First-principles data

## 4H polytype of SiC containing 10^17.75 Al dopant atoms/cm³ after growth at 1550 °C in a 10^−1 bar hydrogen ambient with anion share 1
VASP (PBEsol with hybrid band edges) results
remark: hydrogen from H2 or its compound with the anion, whichever gives it the lower chemical potential
log₁₀ of the valence-band hole concentration in cm⁻³: 15.72
log10(compensating charge concentration [cm^-3]): 13.29
solute supersaturation Δμ: -1.06 eV

## phosphorus-doped ZnTe containing 15 mol% CdTe, with a dopant concentration of 10^19.35 cm⁻³, grown at 1000 °C and anion share 0.2
HSE (33% exact exchange) defect energies in mass action results
log₁₀ of the valence-band hole concentration in cm⁻³: 19.32
solute supersaturation Δμ: -0.122 eV

## ZnTe grown at 1000 °C (anion share 0.4) with P at a doping level of 10^19.1 cm⁻³
Our DFT code (r2SCAN) results
log₁₀ of the valence-band hole concentration in cm⁻³: 19.11
acceptor depth: 0.0447 eV
solute supersaturation Δμ: -0.623 eV

## (Li, Cd)-codoped CuI (10^15.1 and 10^15 cm⁻³, respectively) grown at 100 °C and an anion share of 0.75
VASP (PBEsol with hybrid band edges) results
log₁₀ of the valence-band hole concentration in cm⁻³: 18.15
acceptor depth: 0.150 eV
log10 of the solubility limit in cm⁻³: 20.87
solute supersaturation Δμ: -0.239 eV

## CuAlS2:Be ([Be] = 10^19.58 cm⁻³, growth temperature 720 °C, anion share 1, Cu share 0.95)
VASP (PBEsol) results
log₁₀ of the valence-band hole concentration in cm⁻³: 20.55
log10(compensating charge concentration [cm^-3]): 16.84
solute supersaturation Δμ: -0.219 eV

## co-doped SiGe alloy (Ge fraction: 30%, Ga doping: 10^19.25/cm³, P doping: 10^16/cm³, growth: 900 °C in 10^0 bar hydrogen, post-growth anneal: 625 °C)
VASP (PBEsol with hybrid band edges) results
log₁₀ of the valence-band hole concentration in cm⁻³: 19.25
acceptor depth: 0.0326 eV
log10 of the solubility limit in cm⁻³: 19.95
solute supersaturation Δμ: -0.326 eV

## GaAs grown in a hydrogen ambient (10^−1 bar, 900 °C, anion share 0.4) with Be at a doping level of 10^19.2 cm⁻³ and given a post-growth anneal at 400 °C
VASP (PBEsol) results
log₁₀ of the valence-band hole concentration in cm⁻³: 19.20
acceptor depth: 0.0202 eV
log10(compensating charge concentration [cm^-3]): 13.94
solute supersaturation Δμ: -0.772 eV

## Ge:Ga ([Ga] = 10^20.3 cm⁻³) grown at 700 °C
VASP (PBEsol with hybrid band edges) results
log₁₀ of the valence-band hole concentration in cm⁻³: 20.30

## beryllium-doped GaP containing 40 mol% GaAs, with a dopant concentration of 10^18.8 cm⁻³, grown at 1000 °C and anion share 0.4
VASP (PBEsol) results
log₁₀ of the valence-band hole concentration in cm⁻³: 18.80
log10 of the solubility limit in cm⁻³: 20.67
solute supersaturation Δμ: -0.869 eV

## InSe grown at 650 °C (anion share 0.6) with Cd at a doping level of 10^15 cm⁻³
Our DFT code (r2SCAN) results
log₁₀ of the valence-band hole concentration in cm⁻³: 7.995
log10(compensating charge concentration [cm^-3]): 16.1
log10 of the solubility limit in cm⁻³: 18.27
solute supersaturation Δμ: -0.660 eV

## CuInSe2, doped with 10^20.7 cm⁻³ Zn, grown at 850 °C with anion share 1 and copper share 1
VASP (PBEsol with hybrid band edges) results
log₁₀ of the valence-band hole concentration in cm⁻³: 17.56
acceptor depth: 0.0386 eV
solute supersaturation Δμ: -0.273 eV

## GaP, doped with 10^17.3 cm⁻³ Mg, grown at 600 °C with anion share 0
VASP (PBEsol with hybrid band edges) results
log₁₀ of the valence-band hole concentration in cm⁻³: 16.67
log10(compensating charge concentration [cm^-3]): 16.87
solute supersaturation Δμ: 0.245 eV